Calculated properties

According to DFT (r2SCAN), tetragonal Ba4Pd4In (No. 86) has an E_above_hull of 89 meV/atom, a cohesion energy of 3.53 eV per atom, a N(EF) of 0.60 per eV per atom, a Sommerfeld parameter γ from the bare DOS at EF of 12.78 mJ/(mol K²) and a crystallographic density Dx of 6.46 g/cm³.

According to DFT (r2SCAN), monoclinic Ti4Mn2Zn3C3 (No. 15) has an E_above_hull of 148 meV/atom, a cohesion energy of 4.83 eV per atom, a N(EF) of 0.36 per eV per atom, a Sommerfeld parameter γ from the bare DOS at EF of 10.3 mJ/(mol K²) and a crystallographic density Dx of 5.74 g/cm³.

According to DFT (r2SCAN), tetragonal Y4PtZn3 (No. 123) has an E_above_hull of 18 meV/atom, a cohesion energy of 3.94 eV per atom, a N(EF) of 0.70 per eV per atom, a Sommerfeld parameter γ from the bare DOS at EF of 13.28 mJ/(mol K²), a crystallographic density Dx of 6.98 g/cm³ and an energy of formation including the spin-orbit interaction of -0.614 eV per atom.

According to DFT (r2SCAN), orthorhombic CuAuIn (No. 74) has an E_above_hull of 123 meV/atom, a cohesion energy of 3.30 eV per atom, a N(EF) of 0.29 per eV per atom, a Sommerfeld parameter γ from the bare DOS at EF of 2.04 mJ/(mol K²), a crystallographic density Dx of 11.96 g/cm³ and an energy of formation including the spin-orbit interaction of -0.074 eV per atom.